Simulation summary

crystal, space group, functional, result
HgS, Pmmn, PET-OMat-S (machine-learned potential), unit cell volume 356.9 Å³; number of atoms in the cell 12
CsMoF3, Pm-3m, r²SCAN, conventional cell volume (Z = 1) 91.24 Å³
rock-salt KF, -, PBEsol, cell volume 148.0 Å³; number of formula units Z 4; volume per atom 18.50 Å³
CsTlO, C2/m, r²SCAN+rVV10, volume of the unit cell 329.2 Å³; number of formula units Z 4; volume per atom 27.43 Å³
ordered Cd0.1Hg0.7Zn0.2Te, P1, Stillinger-Weber (force field), cell volume 651.6 Å³; number of atoms in the cell 20; volume per atom 32.58 Å³
K2Na2MgZn3P4, Fmm2, HSE06, unit cell volume 1052 Å³; number of formula units Z 4
Tl2Ba(SeO4)2, R-3m, r²SCAN, unit cell volume (hexagonal axes) 664.2 Å³; number of atoms in the cell 39
Cr3B4, Immm, r²SCAN, cell volume V 109.9 Å³; number of formula units Z 2; volume per atom 7.847 Å³